Simulation summary

| compound | symmetry | method | result |
|---|---|---|---|
| half-Heusler YPtBi | - | r2SCAN+rVV10 | cell volume V 297.4 Å³; number of atoms in the cell 12; volume per atom 24.78 Å³ |
| monoclinic Ga2TeSe2 | Cm | DFT (LDA) | unit cell volume 507.5 Å³; number of formula units Z 4 |